compound  space group  functional  V/N [Å³ per atom]
ZrAgNi$_4$  #216  DFT (LDA)  12.4
LiNbO3-type ZnSnO3  R3c  DFT-r2SCAN  11.3